Simulation summary

Task: estimate the HSE06 result for GeMoO4 (Cmmm) (temperature: 300).
Answer: four-phonon scattering fraction for heat-carrying phonons at 300 K (BTE, HSE06) 3.5 % and mean free path above which phonons carry half of the heat at 300 K (Boltzmann transport, HSE06) 34.5 nm